Within DFT (r2SCAN), TaMoN in P4/nmm is found to have a unit cell volume (Z = 2) of 74.34 Å³. Ca2Co2Sn2C in C2/m was studied in DFT (r2SCAN), where its unit cell volume (Z = 2) equals 272.0 Å³. Within rev-vdW-DF2, Nb2AsP in Cm is found to have a unit cell volume of 271.8 Å³, a number of formula units Z of 4 and a volume per atom of 16.98 Å³. Within DFT-PBEsol, the lithium tantalum niobium oxide Li2TaNbO6 in C2/m is found to have a unit cell volume (40 atoms) of 476.7 Å³ and a volume per atom of 11.92 Å³. PH4Cl in P63mc was studied in r2SCAN+D4, where its unit cell volume equals 179.9 Å³, its number of atoms in the cell equals 12 and its volume per atom equals 14.99 Å³. Rb2CdZn2O4 in C2/m was studied in DFT (r2SCAN), where its unit cell volume (Z = 2) equals 288.9 Å³ and its volume per atom equals 16.05 Å³. Within DFT (r2SCAN), hexagonal K3Sb is found to have a unit cell volume of 344.1 Å³ and a number of formula units Z of 2. SnTe2 in Fd-3m was studied in DFT (r2SCAN), where its unit cell volume equals 1616 Å³, its number of atoms in the cell equals 48 and its volume per atom equals 33.66 Å³. CeFeRhSi2 in I-4m2 was studied in DFT (r2SCAN), where its unit cell volume (10 atoms) equals 164.1 Å³. In6Ga2TeSe7 in Cm was studied in rVV10, where its unit cell volume equals 968.1 Å³ and its number of formula units Z equals 2. the potassium lead chromium fluoride KPbCrF6 in P-31c was studied in r2SCAN+U, where its unit cell volume equals 287.8 Å³ and its number of formula units Z equals 2. the copper zinc tin sulfide Cu2ZnSnS4 in I-42m was studied in DFT-PBEsol, where its unit cell volume (Z = 2) equals 310.5 Å³. Li2BiSbTe4 in Pmma was studied in DFT-PBE, where its unit cell volume equals 474.1 Å³, its number of formula units Z equals 2 and its volume per atom equals 29.63 Å³. Within r2SCAN50+SOC, Li3CuCl4 in R3m is found to have a unit cell volume (hexagonal axes) of 481.4 Å³ and a number of atoms in the cell of 24. ScAgS2 in C2 was studied in DFT-PBEsol, where its unit cell volume equals 150.7 Å³ and its number of formula units Z equals 2. Within SevenNet-0 (machine-learned potential), Ga3AlAs4 in Cm is found to have a unit cell volume of 380.1 Å³ and a number of atoms in the cell of 16. TlF3·H2O in C2/m was studied in r2SCAN+rVV10, where its unit cell volume equals 300.2 Å³ and its number of formula units Z equals 4. Within DFT (r2SCAN), the rubidium hafnium zirconium nitride RbHf2Zr2N5 in R-3m is found to have a unit cell volume (hexagonal axes) of 404.7 Å³ and a number of atoms in the cell of 30. the Ca-Cu-Au compound Ca2CuAu6 in P-3m1 was studied in DFT (r2SCAN), where its unit cell volume (9 atoms) equals 178.4 Å³. Y5Ge2O12 in C2/m was studied in DFT-PBEsol, where its unit cell volume (38 atoms) equals 475.2 Å³. Within r2SCAN+rVV10, Cs4HoY3Se8 in R-3m is found to have a unit cell volume (hexagonal axes) of 1528 Å³ and a number of atoms in the cell of 48. Within r2SCAN+U, fluorite-type MnF2 is found to have a unit cell volume (Z = 4) of 138.6 Å³ and a volume per atom of 11.55 Å³. MgZnSeS in R3m was studied in DFT (r2SCAN), where its unit cell volume (hexagonal axes, 12 atoms) equals 273.4 Å³. Within EAM (force field), the Fe-Pd-Au compound FePd6Au in P4/mmm is found to have a unit cell volume (8 atoms) of 117.1 Å³.